We ran r2SCAN on Ca4MgRh [C2/c] and found that its energy above hull is 29 meV/atom, its cohesive energy is 2.79 eV/atom, its states at Fermi level is 0.64 per eV per atom, its unenhanced Sommerfeld coefficient is 9.12 mJ/(mol K²) and its density is 2.53 g/cm³. When Y2ScAl [P4mm] is calculated with r2SCAN, the energy above hull is 66 meV/atom, the cohesive energy is 4.17 eV/atom, the states at Fermi level is 0.72 per eV per atom, the unenhanced Sommerfeld coefficient is 6.80 mJ/(mol K²) and the density is 3.93 g/cm³. We ran r2SCAN on BaAu [Fm-3m] and found that its energy above hull is 31 meV/atom, its cohesive energy is 3.49 eV/atom, its states at Fermi level is 0.64 per eV per atom, its unenhanced Sommerfeld coefficient is 3.00 mJ/(mol K²), its density is 7.54 g/cm³ and its formation energy with spin-orbit coupling is -0.736 eV/atom. We ran r2SCAN on Ta2MoB6 [P6/mmm] and found that its energy above hull is 107 meV/atom, its cohesive energy is 7.07 eV/atom, its states at Fermi level is 0.32 per eV per atom, its unenhanced Sommerfeld coefficient is 6.66 mJ/(mol K²), its density is 10.7 g/cm³ and its formation energy with spin-orbit coupling is -0.547 eV/atom. When Ba4GeI3 [P2/c] is calculated with r2SCAN+rVV10, the energy above hull is 3 meV/atom, the cohesive energy is 3.65 eV/atom, the states at Fermi level is 0.35 per eV per atom, the unenhanced Sommerfeld coefficient is 6.64 mJ/(mol K²), the density is 4.88 g/cm³ and the formation energy with spin-orbit coupling is -1.474 eV/atom. When Ca2Pt2Au [C2/c] is calculated with r2SCAN, the energy above hull is 34 meV/atom, the cohesive energy is 4.71 eV/atom, the states at Fermi level is 0.26 per eV per atom, the unenhanced Sommerfeld coefficient is 3.10 mJ/(mol K²), the density is 10.42 g/cm³ and the formation energy with spin-orbit coupling is -0.893 eV/atom. We ran r2SCAN+rVV10 on LaIn4SnS8 [R3m] and found that its energy above hull is 135 meV/atom, its cohesive energy is 3.98 eV/atom, its states at Fermi level is 0.17 per eV per atom, its unenhanced Sommerfeld coefficient is 5.5 mJ/(mol K²), its density is 4.44 g/cm³ and its formation energy with spin-orbit coupling is -0.912 eV/atom. When Ti6RhGe2 [P-62m] is calculated with r2SCAN, the energy above hull is 72 meV/atom, the cohesive energy is 5.19 eV/atom, the states at Fermi level is 0.58 per eV per atom, the unenhanced Sommerfeld coefficient is 12.33 mJ/(mol K²) and the density is 6.08 g/cm³. We ran r2SCAN on Zr2Ir12Si7 [P-3] and found that its energy above hull is 0.0 meV/atom, its cohesive energy is 7.01 eV/atom, its states at Fermi level is 0.14 per eV per atom, its unenhanced Sommerfeld coefficient is 6.9 mJ/(mol K²), its density is 14.49 g/cm³ and its formation energy with spin-orbit coupling is -0.816 eV/atom. When Li2PdPtH6 [R-3] is calculated with r2SCAN, the energy above hull is 25 meV/atom, the cohesive energy is 3.05 eV/atom, the states at Fermi level is 0.11 per eV per atom, the unenhanced Sommerfeld coefficient is 2.6 mJ/(mol K²), the density is 6.22 g/cm³ and the formation energy with spin-orbit coupling is -0.354 eV/atom. We ran r2SCAN on ScNi3Zn2 [P6/mmm] and found that its energy above hull is 83 meV/atom, its cohesive energy is 3.79 eV/atom, its states at Fermi level is 0.58 per eV per atom, its unenhanced Sommerfeld coefficient is 8.22 mJ/(mol K²) and its density is 7.16 g/cm³. We ran r2SCAN on Ta4Nb5Au [P4/mmm] and found that its energy above hull is 47 meV/atom, its cohesive energy is 6.76 eV/atom, its states at Fermi level is 1.06 per eV per atom, its unenhanced Sommerfeld coefficient is 25.0 mJ/(mol K²), its density is 12.8 g/cm³ and its formation energy with spin-orbit coupling is -0.034 eV/atom.